Simulation summary

Formula, Space group, Functional, Result
hexagonal MoZnN2, P63mc, r2SCANh, cell volume 83.28 Å³; number of formula units Z 2
rhombohedral AlLaS3, R-3c, LDA, "cell volume (hexagonal axes, Z = 6) 585.0 Å³; volume per atom 19.50 Å³"
Ga2AsS, P4/mmm, r2SCAN, cell volume 72.68 Å³; number of atoms in the cell 4; volume per atom 18.17 Å³
tetragonal Ni2YP2, I4/mmm, PBEsol, cell volume 136.4 Å³; number of formula units Z 2